When CsKPoO3 (P-3m1) is calculated with DFT-r2SCAN, the main component V$_{zz}$ of the EFG tensor at O is 11.2 ×10²¹ V/m², the asymmetry parameter of the electric field gradient at O is 0.10, the O quadrupolar coupling magnitude is 6.93 MHz and the frequency of the uppermost O NQR line is 2.08 MHz. We ran DFT-r2SCAN on Zn$_{2}$Pd$_{9}$Hf (P4/mmm) and found that its main component V$_{zz}$ of the EFG tensor at Hf is -2.32 ×10²¹ V/m², its asymmetry parameter of the electric field gradient at Hf is 0.00, its Hf quadrupolar coupling magnitude is 189 MHz, its frequency of the uppermost Hf NQR line is 40.5 MHz, its main component V$_{zz}$ of the EFG tensor at Zn is 0.20 ×10²¹ V/m² and its asymmetry parameter of the electric field gradient at Zn is 0.00. When Au$_{2}$Rh$_{2}$Ca$_{5}$ (Cmce) is calculated with DFT-r2SCAN, the main component V$_{zz}$ of the EFG tensor at Rh is 1.46 ×10²¹ V/m² and the asymmetry parameter of the electric field gradient at Rh is 0.28. When V3W2O12 (Pbcn) is calculated with r²SCAN+U, the main component V$_{zz}$ of the EFG tensor at W is 3.40 ×10²¹ V/m² and the asymmetry parameter of the electric field gradient at W is 0.61. We ran DFT-r2SCAN on Pd$_{6}$NbMg (P4/mmm) and found that its main component V$_{zz}$ of the EFG tensor at Mg is 0.26 ×10²¹ V/m², its asymmetry parameter of the electric field gradient at Mg is 0.00, its Mg quadrupolar coupling magnitude is 1.27 MHz, its frequency of the uppermost Mg NQR line is 0.380 MHz, its main component V$_{zz}$ of the EFG tensor at Nb is -0.64 ×10²¹ V/m² and its asymmetry parameter of the electric field gradient at Nb is 0.00. When PbB$_{2}$O$_{3}$F$_{2}$ (P31m) is calculated with DFT-r2SCAN, the main component V$_{zz}$ of the EFG tensor at Pb is -21.5 ×10²¹ V/m², the asymmetry parameter of the electric field gradient at Pb is 0.00, the main component V$_{zz}$ of the EFG tensor at B is 0.78 ×10²¹ V/m², the asymmetry parameter of the electric field gradient at B is 0.00, the B quadrupolar coupling magnitude is 0.767 MHz and the frequency of the uppermost B NQR line is 0.383 MHz. When IrRu$_{2}$ScC (P4/mmm) is calculated with DFT-r2SCAN, the main component V$_{zz}$ of the EFG tensor at Sc is 0.07 ×10²¹ V/m², the asymmetry parameter of the electric field gradient at Sc is 0.00, the Sc quadrupolar coupling magnitude is 0.374 MHz, the frequency of the uppermost Sc NQR line is 0.080 MHz and the main component V$_{zz}$ of the EFG tensor at Ru is 4.14 ×10²¹ V/m². We ran DFT-r2SCAN on LaWN3 (R3m) and found that its main component V$_{zz}$ of the EFG tensor at N is -1.57 ×10²¹ V/m², its asymmetry parameter of the electric field gradient at N is 0.04, its N quadrupolar coupling magnitude is 0.774 MHz and its frequency of the uppermost N NQR line is 0.587 MHz. We ran DFT-r2SCAN on GaAuCu$_{2}$ (I-4m2) and found that its main component V$_{zz}$ of the EFG tensor at Ga is -0.32 ×10²¹ V/m², its asymmetry parameter of the electric field gradient at Ga is 0.00, its Ga quadrupolar coupling magnitude is 1.30 MHz and its frequency of the uppermost Ga NQR line is 0.652 MHz. When huntite-type CeSc$_{3}$B$_{4}$O$_{12}$ is calculated with r²SCAN+U, the main component V$_{zz}$ of the EFG tensor at Sc is -1.73 ×10²¹ V/m², the asymmetry parameter of the electric field gradient at Sc is 0.09, the Sc quadrupolar coupling magnitude is 9.21 MHz and the frequency of the uppermost Sc NQR line is 1.97 MHz. We ran DFT-r2SCAN on CuCa$_{2}$LiN$_{2}$ (P4$_{2}$/mnm) and found that its main component V$_{zz}$ of the EFG tensor at Li is -0.68 ×10²¹ V/m², its asymmetry parameter of the electric field gradient at Li is 0.13, its Li quadrupolar coupling magnitude is 0.657 MHz, its frequency of the uppermost Li NQR line is 0.329 MHz, its main component V$_{zz}$ of the EFG tensor at Ca is -2.47 ×10²¹ V/m² and its asymmetry parameter of the electric field gradient at Ca is 0.00. When Cd$_{2}$BiCsBr$_{8}$ (C2/m) is calculated with r²SCAN+rVV10, the main component V$_{zz}$ of the EFG tensor at Cs is -7.20 ×10²¹ V/m², the asymmetry parameter of the electric field gradient at Cs is 0.61, the Cs quadrupolar coupling magnitude is 0.597 MHz, the frequency of the uppermost Cs NQR line is 0.123 MHz, the main component V$_{zz}$ of the EFG tensor at Bi is -2.87 ×10²¹ V/m² and the asymmetry parameter of the electric field gradient at Bi is 0.42. We ran DFT-r2SCAN on RbKAgH3 (P21/m) and found that its main component V$_{zz}$ of the EFG tensor at Rb is -1.25 ×10²¹ V/m², its asymmetry parameter of the electric field gradient at Rb is 0.70, its Rb quadrupolar coupling magnitude is 4.05 MHz, its frequency of the uppermost Rb NQR line is 2.18 MHz, its main component V$_{zz}$ of the EFG tensor at K is 0.81 ×10²¹ V/m² and its asymmetry parameter of the electric field gradient at K is 0.35. When Al$_{2}$Y$_{5}$Sb$_{2}$ (Cmce) is calculated with r²SCAN+rVV10, the main component V$_{zz}$ of the EFG tensor at Al is 1.24 ×10²¹ V/m², the asymmetry parameter of the electric field gradient at Al is 0.06, the Al quadrupolar coupling magnitude is 4.41 MHz, the frequency of the uppermost Al NQR line is 1.32 MHz, the main component V$_{zz}$ of the EFG tensor at Sb is 1.65 ×10²¹ V/m² and the asymmetry parameter of the electric field gradient at Sb is 0.29. When NiRb$_{2}$Br$_{4}$Cl$_{2}$ (I4/mmm) is calculated with r²SCAN+U+rVV10, the main component V$_{zz}$ of the EFG tensor at Cl is 21.8 ×10²¹ V/m², the asymmetry parameter of the electric field gradient at Cl is 0.00, the Cl quadrupolar coupling magnitude is 43.1 MHz and the frequency of the uppermost Cl NQR line is 21.6 MHz. We ran r²SCAN+U on Ra2MnPaO6 (I4/mmm) and found that its main component V$_{zz}$ of the EFG tensor at Ra is 2.08 ×10²¹ V/m², its asymmetry parameter of the electric field gradient at Ra is 0.00, its main component V$_{zz}$ of the EFG tensor at Mn is 0.78 ×10²¹ V/m², its asymmetry parameter of the electric field gradient at Mn is 0.01, its Mn quadrupolar coupling magnitude is 6.19 MHz and its frequency of the uppermost Mn NQR line is 1.86 MHz. We ran DFT-r2SCAN on ZnPdSrGe$_{2}$ (I-4m2) and found that its main component V$_{zz}$ of the EFG tensor at Sr is 0.55 ×10²¹ V/m², its asymmetry parameter of the electric field gradient at Sr is 0.00, its Sr quadrupolar coupling magnitude is 4.04 MHz, its frequency of the uppermost Sr NQR line is 0.673 MHz, its main component V$_{zz}$ of the EFG tensor at Pd is 0.07 ×10²¹ V/m² and its asymmetry parameter of the electric field gradient at Pd is 0.00. We ran DFT-r2SCAN on SnIn$_{6}$Ca$_{2}$ (P-3m1) and found that its main component V$_{zz}$ of the EFG tensor at Ca is 0.28 ×10²¹ V/m², its asymmetry parameter of the electric field gradient at Ca is 0.00, its Ca quadrupolar coupling magnitude is 0.276 MHz, its frequency of the uppermost Ca NQR line is 0.059 MHz, its main component V$_{zz}$ of the EFG tensor at In is 6.26 ×10²¹ V/m² and its asymmetry parameter of the electric field gradient at In is 0.65. We ran DFT-r2SCAN on Ba2Hg(BO3)2 (C2/m) and found that its main component V$_{zz}$ of the EFG tensor at Ba is -5.00 ×10²¹ V/m², its asymmetry parameter of the electric field gradient at Ba is 0.63, its Ba quadrupolar coupling magnitude is 28.5 MHz, its frequency of the uppermost Ba NQR line is 15.2 MHz and its asymmetry parameter of the electric field gradient at B is 0.21. We ran r²SCAN+rVV10 on C$_{12}$H$_{14}$Br$_{2}$CdN$_{2}$ (P2$_{1}$/c) and found that its main component V$_{zz}$ of the EFG tensor at Br is -14.0 ×10²¹ V/m², its asymmetry parameter of the electric field gradient at Br is 0.08, its Br quadrupolar coupling magnitude is 105 MHz and its frequency of the uppermost Br NQR line is 52.5 MHz. When Ni12ZnSb3 (P4/mmm) is calculated with DFT-r2SCAN, the main component V$_{zz}$ of the EFG tensor at Zn is 1.03 ×10²¹ V/m², the asymmetry parameter of the electric field gradient at Zn is 0.00, the Zn quadrupolar coupling magnitude is 3.04 MHz and the frequency of the uppermost Zn NQR line is 0.913 MHz. When CuIrYSi$_{2}$ (I-4m2) is calculated with DFT-r2SCAN, the main component V$_{zz}$ of the EFG tensor at Y is -1.55 ×10²¹ V/m², the asymmetry parameter of the electric field gradient at Y is 0.00, the main component V$_{zz}$ of the EFG tensor at Cu is 2.94 ×10²¹ V/m², the asymmetry parameter of the electric field gradient at Cu is 0.00, the Cu quadrupolar coupling magnitude is 15.7 MHz and the frequency of the uppermost Cu NQR line is 7.83 MHz. We ran DFT-r2SCAN on Co$_{3}$W (P-6m2) and found that its main component V$_{zz}$ of the EFG tensor at W is 11.5 ×10²¹ V/m² and its asymmetry parameter of the electric field gradient at W is 0.00. When Ti$_{5}$Sb (P-62m) is calculated with DFT-r2SCAN, the main component V$_{zz}$ of the EFG tensor at Sb is -6.64 ×10²¹ V/m², the asymmetry parameter of the electric field gradient at Sb is 0.00, the Sb quadrupolar coupling magnitude is 87.2 MHz and the frequency of the uppermost Sb NQR line is 26.2 MHz.